{"compound": "LiNbCl6", "space_group": "R-3", "method": "DFT-PBEsol", "unit-cell volume (hexagonal axes, Z = 3) [Å³]": 548.7}
{"compound": "rock-salt AgCl", "space_group": "Fm-3m", "method": "DFT-PBE", "unit-cell volume (Z = 4) [Å³]": 176.0, "volume per atom [Å³]": 22.00}
{"compound": "Sn2Pt2S7Se", "space_group": "Cm", "method": "PET-OMAD-S (machine-learned potential)", "unit-cell volume (24 atoms) [Å³]": 532.1, "volume per atom [Å³]": 22.17}
{"compound": "WTiNb2O8", "space_group": "Cm", "method": "DFT-PBEsol", "unit-cell volume [Å³]": 301.6, "number of formula units Z": 2}
{"compound": "Mg2AgF5", "space_group": "Cmcm", "method": "SevenNet-l3i5 (machine-learned potential)", "unit-cell volume [Å³]": 418.6, "number of formula units Z": 4}
{"compound": "BiGaO3", "space_group": "Pmc21", "method": "DFT-r2SCAN", "unit-cell volume [Å³]": 128.6, "number of formula units Z": 2}
{"compound": "B2 PdIn", "method": "DFT-PBE", "unit-cell volume (2 atoms) [Å³]": 36.12, "volume per atom [Å³]": 18.06}
{"compound": "GdTeF", "space_group": "P4/nmm", "method": "DFT-r2SCAN", "unit-cell volume (Z = 2) [Å³]": 127.8}
{"compound": "Cs2AgVS4", "space_group": "Fddd", "method": "r2SCAN+D3", "unit-cell volume [Å³]": 1953, "number of formula units Z": 8}
{"compound": "YScTe2Se2", "space_group": "C2/c", "method": "DFT-r2SCAN", "unit-cell volume [Å³]": 673.0, "number of formula units Z": 4, "volume per atom [Å³]": 28.04}
{"compound": "Na3ClBr2", "space_group": "P-3m1", "method": "DFT (LDA)", "unit-cell volume [Å³]": 138.8, "number of formula units Z": 1, "volume per atom [Å³]": 23.13}
{"compound": "Co2GaB", "space_group": "C2/c", "method": "DFT-r2SCAN", "unit-cell volume (Z = 12) [Å³]": 473.8}
{"compound": "Pb4Se3", "space_group": "C2/m", "method": "DFT-r2SCAN", "unit-cell volume (Z = 2) [Å³]": 420.0}
{"compound": "Ru8Si3Ge", "space_group": "Pm", "method": "DFT-r2SCAN", "unit-cell volume [Å³]": 158.6, "number of formula units Z": 1}
{"compound": "RbK3Se2Br6Cl6", "space_group": "R3m", "method": "r2SCAN+D3(BJ)", "unit-cell volume (hexagonal axes) [Å³]": 1567, "number of formula units Z": 3}
{"compound": "Li3SO4F", "space_group": "P-43m", "method": "optB86b-vdW", "unit-cell volume (Z = 1) [Å³]": 91.91}
{"compound": "AlBNP", "space_group": "P-6m2", "method": "PET-MAD-S 1.6+D3(BJ) (machine-learned potential)", "unit-cell volume (Z = 1) [Å³]": 57.32}
{"compound": "BeHg2Zn2S5", "space_group": "C222_1", "method": "PET-OMAD-S (machine-learned potential)", "unit-cell volume [Å³]": 808.9, "number of atoms in the cell": 40}
{"compound": "KMnO2", "space_group": "P2/c", "method": "DFT-PBEsol", "unit-cell volume [Å³]": 103.2, "number of atoms in the cell": 8, "volume per atom [Å³]": 12.89}
{"compound": "Ga4Te2SeS", "space_group": "Cm", "method": "rev-vdW-DF2", "unit-cell volume (16 atoms) [Å³]": 432.8, "volume per atom [Å³]": 27.05}
{"compound": "tellurium-I", "method": "PBE+D4", "unit-cell volume (3 atoms) [Å³]": 96.02, "volume per atom [Å³]": 32.01}
{"compound": "SrCd2YTe4", "space_group": "P2/m", "method": "DFT-PBEsol", "unit-cell volume (8 atoms) [Å³]": 244.8}
{"compound": "RhTe", "space_group": "P63/mmc", "method": "DFT-r2SCAN", "unit-cell volume [Å³]": 80.11, "number of formula units Z": 2}
{"compound": "rock-salt yttrium monobismuthide", "method": "DFT-PBE", "unit-cell volume (Z = 4) [Å³]": 253.2}
{"compound": "NaMgAlF6", "space_group": "Pc", "method": "DFT-r2SCAN", "unit-cell volume (Z = 2) [Å³]": 204.5}
{"compound": "In2Bi", "space_group": "Fm-3m", "method": "PET-OMat-S (machine-learned potential)", "unit-cell volume [Å³]": 422.0, "number of atoms in the cell": 12}
{"compound": "Ba10Ni5Ta4O30", "space_group": "R-3m", "method": "r2SCAN+U", "unit-cell volume (hexagonal axes) [Å³]": 2068, "number of formula units Z": 3}
{"compound": "cadmium tin nitride (CdSnN2)", "space_group": "R3m", "method": "rev-vdW-DF2", "unit-cell volume (hexagonal axes, Z = 3) [Å³]": 198.2}
{"compound": "CsTiO(BO3)", "space_group": "P3", "method": "DFT-r2SCAN", "unit-cell volume [Å³]": 108.7, "number of atoms in the cell": 7, "volume per atom [Å³]": 15.53}
{"compound": "Hf2IrAl3", "space_group": "R-3m", "method": "DFT-r2SCAN", "unit-cell volume (hexagonal axes) [Å³]": 298.8, "number of atoms in the cell": 18}
{"compound": "Cd2SeSO8", "space_group": "Amm2", "method": "DFT-PBEsol", "unit-cell volume (Z = 2) [Å³]": 328.7}
{"compound": "Cd2Mn2SeTe3", "space_group": "P3m1", "method": "PET-OMat-S (machine-learned potential)", "remark": "not the ground state", "unit-cell volume [Å³]": 258.9, "number of formula units Z": 1, "volume per atom [Å³]": 32.36}